Calculated properties

1. V3BiSb in R-3m: GGA-PBEsol conventional cell volume (hexagonal axes) 531.6 Å³, number of atoms in the cell 30
2. Cs<sub>3</sub>Ag<sub>2</sub>Cl<sub>3</sub>I<sub>2</sub> in #139: HSE06 hybrid DFT conventional cell volume (20 atoms) 845.1 Å³
3. lead(II) zirconate (PbZrO<sub>3</sub>) in #62: MACE-MPA-0 (machine-learned potential) volume of the conventional unit cell 292.5 Å³, number of formula units Z 4
4. layered double perovskite Cs<sub>4</sub>CdBi<sub>2</sub>Cl<sub>12</sub>: HSE06 hybrid DFT unit cell volume (hexagonal axes, 57 atoms) 1953 Å³
5. CsKSiF<sub>6</sub> in #216: SevenNet-l3i5 (machine-learned potential) unit cell volume 665.8 Å³, number of formula units Z 4, volume per atom 18.50 Å³
6. Cs2RbMn2F9 in C2: r2SCAN+U+rVV10 cell volume V (Z = 2) 481.0 Å³
7. Ag8Co in I4/mmm: HSE12 (remark: not the ground state) volume of the unit cell (Z = 2) 311.1 Å³
8. Be2CdGe5As2Te2 in P-4m2: r2SCAN+rVV10 unit cell volume (Z = 1) 278.8 Å³
9. Lu<sub>3</sub>ScIn<sub>4</sub> in #139: r2SCAN meta-GGA volume of the conventional unit cell 384.2 Å³, number of atoms in the cell 16
10. Cs2PdS2 in Cmc21: PET-MAD-S 1.6 (machine-learned potential) unit cell volume 603.7 Å³, number of atoms in the cell 20, volume per atom 30.19 Å³
11. chalcopyrite copper indium disulfide in #122: GGA-PBEsol unit cell volume 332.5 Å³, number of atoms in the cell 16, volume per atom 20.78 Å³
12. Ra<sub>2</sub>FeO<sub>4</sub> in #12: r2SCAN meta-GGA unit cell volume (Z = 4) 516.0 Å³